Computed values

Formula; Space group; System; Theory; Result; expt.
Mo3VSe5Te3; P3m1; -; PBEsol+DMFT; electronic heat capacity coefficient 28.26 mJ/(mol K²); -
YPd12Sn3; P4/mmm; -; DFT-r2SCAN; "formation energy relative to the convex hull 2 meV/atom; atomization energy per atom 4.54 eV atom⁻¹; total density of states (TDOS) at E_F 0.13 per eV per atom; bare electronic specific heat coefficient γ 5.0 mJ/(mol K²); ρ 10.96 g/cm^3; formation energy per atom including spin-orbit coupling -0.588 eV atom⁻¹"; -
RuSc6Te2; P-62m; -1.5% [1-100] uniaxial strain; PBEsol+DMFT; electronic heat capacity coefficient 25.659 mJ/(mol K²); -
VBeNaSe3; Cmcm; -; DFT-r2SCAN; "formation energy relative to the convex hull 53 meV/atom; atomization energy per atom 3.88 eV atom⁻¹; total density of states (TDOS) at E_F 0.05 per eV per atom; bare electronic specific heat coefficient γ 0.72 mJ/(mol K²); ρ 4.35 g/cm^3"; -
Ni3NbTe4; P-43m; -; PBEsol+DMFT; electronic heat capacity coefficient 37.976 mJ/(mol K²); -
lithium nitridoferrate(II) (Li4FeN2); P-1; -; DFT-r2SCAN; "heat capacity C_v at 50 K 12.6 J/(mol K); heat capacity C_v at 100 K 44.8 J/(mol K); heat capacity C_v at 200 K 100.1 J/(mol K); heat capacity C_v at 298 K 130.2 J/(mol K); heat capacity C_v at 600 K 161.0 J/(mol K); heat capacity C_v at 1000 K 169.4 J/(mol K)"; -
chalcopyrite CuGaTe2; I-42d; -; PET-OMAD-S (machine-learned potential); "mean linear expansion coefficient α at 300 K 8.524 10⁻⁶/K; Grüneisen constant γ at 300 K 0.918; isobaric heat capacity at 300 K 96.64 J/(mol K); S(298.15 K) 164.04 J/(mol K)"; linear thermal expansion coefficient = 6.9 10⁻⁶/K (chalcopyrite, 300 K)
calcium orthostannate (Ca2SnO4); Pbam; -; r2SCAN, harmonic; "r2SCAN first phonon gap ω_top/ω_bottom (no gap = 1) 1; r2SCAN zero-point vibrational energy 62.0 meV/atom; vib. entropy (298 K, r2SCAN) 131.6 J/(mol K)"; standard entropy = 128.3 J/(mol K) (298 K)